Calculated properties

According to r²SCAN, the (10-17) rhombohedral Mg$_2$GaSbO$_6$ surface (R3) (remark: may be polar) has a surface energy of 1.6 J/m². According to HSE06, TaAgPtZn (I-4m2) (on the lattice of TaRhPtZn) has a lowest optical phonon at the zone centre (negative if imaginary) of 128.3 cm⁻¹.